First-principles data

rhombohedral MnRuBr6 [R-3, No. 148]
functional: r²SCAN+U+rVV10
remark: the magnetic order is undecided
total magnetic moment per formula unit: 3.00 μB

Ru4Te7Se [R3]
functional: HSE06 hybrid DFT
total magnetic moment per formula unit: 0.00 μB

stannite Cu2CdSnSe4 [I-42m]
functional: r²SCAN+rVV10
total magnetic moment per formula unit: 0.00 μB

C14 Laves phase Mo2Ni3Si
functional: r2SCAN meta-GGA
total magnetic moment per formula unit: 0.00 μB